We ran r²SCAN on Ga$_{4}$Mg$_{4}$Sr$_{3}$ (space group Immm) and found that its absorption of a small sphere in water (400 to 700 nm) is 15 μm²/μm³ and its absorption of a small sphere in water (700 to 1350 nm) is 6.9 μm²/μm³.